Calculated properties

[r2SCAN] LaMoN3 (space group R3c, rhombohedral): hull distance = 0.0 meV atom⁻¹, atomisation energy per atom = 5.88 eV atom⁻¹, mass density = 7.00 g/cm3
[r²SCAN+U] BaMgMnF7 (space group P2_1/c, monoclinic): hull distance = 15 meV atom⁻¹, mass density = 4.45 g/cm3
[r2SCAN] Eu2O2(CO3) (space group Cmcm, orthorhombic): hull distance = 0.0 meV atom⁻¹, atomisation energy per atom = 5.91 eV atom⁻¹, mass density = 6.38 g/cm3
[r²SCAN+rVV10] K3Ca2PaSe6 (space group C2/m): hull distance = 0.0 meV atom⁻¹, atomisation energy per atom = 4.40 eV atom⁻¹, mass density = 4.27 g/cm3, formation energy with SOC = -1.885 eV atom⁻¹
[r²SCAN+rVV10] Hg3Al2Se6 (space group R3): hull distance = 50 meV atom⁻¹, atomisation energy per atom = 2.92 eV atom⁻¹, mass density = 6.28 g/cm3, formation energy with SOC = -0.566 eV atom⁻¹
[r²SCAN+U] Na7U5Si4O24 (space group P-1, triclinic): hull distance = 0.0 meV atom⁻¹, mass density = 5.52 g/cm3
[r2SCAN] PbBiCu4FeS6 (space group Pmc2_1, orthorhombic): hull distance = 6 meV atom⁻¹, atomisation energy per atom = 3.74 eV atom⁻¹, mass density = 6.09 g/cm3, formation energy with SOC = -0.385 eV atom⁻¹; vs measured: density 6.06 g/cm³ (miharaite)
[r2SCAN] LaBiO2S (space group P3m1): hull distance = 55 meV atom⁻¹, atomisation energy per atom = 5.18 eV atom⁻¹, mass density = 7.12 g/cm3, formation energy with SOC = -2.122 eV atom⁻¹